Calculated properties

GaAl2BO6 (Pmn21) | DFT (r2SCAN) | unit cell volume: 174.4 Å³ | number of atoms in the cell: 20 | volume per atom: 8.720 Å³